Pd15AgSn4 in P4/mmm was studied in DFT-r2SCAN, where its volume of the conventional unit cell (Z = 1) equals 318.4 Å³ and its volume per atom equals 15.92 Å³.